Calculated properties

Sb2ScZr2 in P4/mbm by r2SCAN meta-GGA → DOS at E_F with SOC 0.52 per eV per atom